{"formula": "orthorhombic CsBi₃Se₅", "sg": "Pnma", "xc": "r2SCAN+D3", "unit cell volume (36 atoms) [Å³]": 1167}
{"formula": "Mg6Ni5O12", "sg": "P31", "xc": "r2SCAN+U", "unit cell volume [Å³]": 650.7, "number of atoms in the cell": 69}